## β-strontium orthosilicate [No. 14]
r2SCAN+D3(BJ)-ATM results
formation enthalpy: -3.3 eV per atom
measured: formation enthalpy = -2329 kJ/mol, or -3.448 eV/atom (monoclinic)

## Pd₂Ge₀.₄₇₆As₀.₅₂₄ [No. 189], random-alloy phase
DFT-r2SCAN results
mixing energy: -9.1 meV per atom
interaction parameter Ω: -0.109 eV per shared site
crystal density: 10.37 g/cc
(V − V_Vegard)/V_Vegard: -0.4 %

## BaMg3Pd [Pm-3m]
DFT-r2SCAN results
bulk elastic modulus: 39 GPa

## K3Rh2IrO6 [C2/m]
DFT-r2SCAN results
m*_DOS (electrons): 3.5 m₀
300 K effective density of conduction-band states N_C: 1.6e+20 cm⁻³
CB1–CB2 separation: 0.19 eV
hole effective mass m_h*: 6.3 m₀
effective hole mass for density of states calculations: 19 m₀
valence band effective density of states N_v at 300 K: 2e+21 cm⁻³